PBEsol+D3(BJ) predicts that AgZn₂InS₄ (I4̄2m) has a lowest zone-centre optic mode frequency (negative when imaginary) of 50.81 1/cm. SevenNet-l3i5 (machine-learned potential) predicts that SrCa₂P₂ (P3̄m1) has a lowest zone-centre optic mode frequency (negative when imaginary) of 98.93 1/cm. r²SCAN gives brownmillerite barium indate (uniaxial strain ε = +2.4% along [100]) a lowest zone-centre optic mode frequency (negative when imaginary) of 80.01 1/cm, a one-third of the trace of the high-frequency dielectric tensor of 4.174 and an orientationally averaged refractive index in the long-wavelength limit of 2.043. r²SCAN gives ScAl₂CNO (R3̄m) (uniaxial strain ε = +1.5% along [112̄0]) a lowest zone-centre optic mode frequency (negative when imaginary) of 116.0 1/cm. SevenNet-0 (machine-learned potential) predicts that TaRu5Si4 (P4/mmm) (+1.5% biaxial strain in the (110) plane, other dimensions held) has a lowest zone-centre optic mode frequency (negative when imaginary) of 32.72 1/cm. PBEsol gives RbLiZnF6 (P312) a lowest zone-centre optic mode frequency (negative when imaginary) of 62.42 1/cm. r²SCAN predicts that InSnSb (P6₃mc) (uniaxial strain ε = +1.2% along [0001]) has a lowest zone-centre optic mode frequency (negative when imaginary) of 45.07 1/cm. PET-MAD-S 1.6+D3(BJ) (machine-learned potential) gives K2AgCuTe2 (P-6m2) a lowest zone-centre optic mode frequency (negative when imaginary) of 43.21 1/cm, an average κ_L at 300 K of 0.910 W/mK, a lattice thermal conductivity κ_⊥ (normal to c) at 300 K of 1.207 W/mK, a lattice contribution to the c-axis thermal conductivity at 300 K of 0.315 W/mK and an orientation-averaged phonon thermal conductivity at 300 K for isotopically pure material of 0.914 W/mK. r²SCAN predicts that magnesium telluride (P4₂/mnm) has a lowest zone-centre optic mode frequency (negative when imaginary) of 15.15 1/cm, an average κ_L at 300 K of 5.709 W/mK, a lattice thermal conductivity κ_⊥ (normal to c) at 300 K of 5.202 W/mK, a lattice contribution to the c-axis thermal conductivity at 300 K of 6.723 W/mK and an orientation-averaged phonon thermal conductivity at 300 K for isotopically pure material of 5.889 W/mK. rVV10 gives bismuthinite (Bi2S3) (Pnma) (+3.6% shear strain between [010] and [100]) a lowest zone-centre optic mode frequency (negative when imaginary) of 16.25 1/cm. PET-OMAD-S (machine-learned potential) predicts that In₃Ga₄P₆As (R3m) has a lowest zone-centre optic mode frequency (negative when imaginary) of 32.25 1/cm. r²SCAN gives NaSr2AcTe2Se2 (P2/m) (+3% uniaxial strain along [010], other dimensions held) a lowest zone-centre optic mode frequency (negative when imaginary) of 44.25 1/cm, a one-third of the trace of the high-frequency dielectric tensor of 5.202 and an orientationally averaged refractive index in the long-wavelength limit of 2.281. r²SCAN gives Ba3P2S8 (R-3m) a lowest zone-centre optic mode frequency (negative when imaginary) of -34.67 1/cm, a one-third of the trace of the high-frequency dielectric tensor of 4.995, an orientationally averaged refractive index in the long-wavelength limit of 2.235 and a birefringence Δn (n_e − n_o) of -0.071. PBEsol predicts that MnFe2Co3 (P4/mmm) has a lowest zone-centre optic mode frequency (negative when imaginary) of 154.8 1/cm. PET-OMat-S (machine-learned potential) predicts that HfRuNiZn (Pmmm) has a lowest zone-centre optic mode frequency (negative when imaginary) of 130.3 1/cm. r²SCAN+D4 gives Cs₃CdH₅ (I4/mcm) a lowest zone-centre optic mode frequency (negative when imaginary) of 29.74 1/cm, a one-third of the trace of the high-frequency dielectric tensor of 3.130, an orientationally averaged refractive index in the long-wavelength limit of 1.769 and a birefringence Δn (n_e − n_o) of 0.026.